Calculated properties

Within TASK, trigonal NaBaVF6 (No. 149) is found to have a net moment of 0.22 μB per atom.